Task: estimate the G₀W₀@r2SCAN result for HfNbO₄ (space group I4₁md) (start: r²SCAN).
Answer: splitting between majority- and minority-spin conduction band minima in r²SCAN-based G0W0 0.00 eV and VBM spin splitting from G0W0 with an r2SCAN starting point 0.00 eV